DFT (r2SCAN) gives NbPdGe [Pnma] an absorption cross section per unit volume of a small sphere in water from 400 to 700 nm of 13 μm²/μm³ and an absorption cross section per unit volume of a small sphere in water from 700 to 1350 nm of 4.4 μm²/μm³.
hybrid DFT (HSE06) predicts that Zr3O3N2(010) surface [Cm, No. 8] (Zr3O3N2-terminated, with Zr3O3N2 beneath, from the bulk band edges) has a surface electron affinity (EA) of 1.9 eV.
r2SCAN with HSE06 band edges gives a substitutional samarium impurity at the mercury site in Cu2HgGeSeS3 [Cm, No. 8] (growth conditions giving the lowest defect formation energy) a charge-state +1 formation energy (EF at the VB maximum) of 0.75 eV and a charge-state 0 formation energy (EF at the VB maximum) of 1.68 eV.
DFT (r2SCAN) predicts that K2PdF6 [P-3m1, No. 164] has an electron density-of-states effective mass of 14 m_0, an effective density of states at the conduction band edge at 300 K of 1.3e+21 per cm³, an energy separation to the next conduction band of 0.10 eV, a hole mass of 6.8 m_0, a hole DOS mass mdh of 14 m_0 and an effective density of states for holes at T = 300 K of 1.3e+21 per cm³.
DFT (r2SCAN) gives 6H-Ba3ZnRu2O9 (temp. 300 K) a median mean free path of heat-carrying phonons of 18 nm, a median speed of heat-carrying phonons of 2.6 km s⁻¹ and a median phonon lifetime (heat-carrying modes) of 6.5 ps.
DFT (LDA) predicts that AuI [P42/ncm, No. 138] has a ΔHf of 0.0 eV atom⁻¹. Measurements on AuI (P42/ncm) find a formation enthalpy of 0.2 kcal/mol, or 0.0043 eV/atom (298 K).
TPSS gives BaSbAsO6 [P312, No. 149] (pressurized to 4 GPa) a cell volume per atom of 14 A^3/atom.
DFT (r2SCAN) gives AgHfTeO6 [C2/c, No. 15] an EFG tensor eigenvalue Vzz for Te of 6.62 ×10²¹ V/m² and a quadrupole asymmetry parameter for tellurium of 0.05.